DFT results

NaAg2CuCl5 in Cmc21 / r²SCAN+U+rVV10 / energy of formation -0.9 eV/atom